First-principles data

CuSe₂Br (P2₁/c, monoclinic) | r2SCAN+rVV10 | vibrational free energy at 50 K: 23 meV/atom | vibrational free energy at 100 K: 17 meV/atom | vibrational free energy at 200 K: -9 meV/atom | vibrational free energy at 298 K: -46 meV/atom | vibrational free energy at 600 K: -203 meV/atom | vibrational free energy at 1000 K: -472 meV/atom
Sr₂MgPd₄As₃ (P-4m2, tetragonal) | DFT (r2SCAN) | Sr-4d N(EF) per eV per Sr atom: 0.36 | Pd-4d N(EF) per eV per Pd atom: 0.39 | As-4s N(EF) per eV per As atom: 0.043 | As-4p N(EF) per eV per As atom: 0.56